First-principles data

Formula	Symmetry	Method	Remark	Result	observed
Sc3Mg3Zn2	R3m	DFT-r2SCAN	-	spectral extent of optical hyperbolicity 0.00 eV; average interband contribution to Im(ε) in the 800–2500 nm range 34	-
Zn4Ga	R-3m	DFT-r2SCAN	-	spectral extent of optical hyperbolicity 0.00 eV; average interband contribution to Im(ε) in the 800–2500 nm range 40	-
Sn2O3	R-3	r2SCAN+rVV10	-	volume 16.8 Å^3/atom	-
LiNb3O8	Cm	DFT-r2SCAN	-	static dielectric constant κ 29.0	LiNb3O8 (P21/c): static permittivity = 34 (ceramic, at microwave frequency)
Ti3Ge	I-4	DFT-r2SCAN	the magnetic order is undecided	highest magnetic moment on any atom 0.39 μ_B; net magnetization 0.00 T; magnitude of the spin polarisation of the Fermi-level density of states 0.00 %; energy change from FM to the most stable non-FM ordering -3 meV per magnetic atom	-
orthorhombic Bi2S3 (100) with a full-Heusler Co2FeGa (110) overlayer	-	r2SCAN+rVV10	-	closest atomic contact across the interface 2.19 Å; interface dipole 0.13 eV	-
KBaPS4	Pnma	r2SCAN+rVV10 and r2SCAN	-	band center of the strongest IR absorption 557 1/cm; IIR of the strongest band 461 km/mol; sum of infrared (IR) band intensities 1721 km/mol; highest infrared-active longitudinal optical mode frequency 590 1/cm	-
Sc6GeS5	C2/m	DFT-r2SCAN	-	compression modulus 99 GPa	-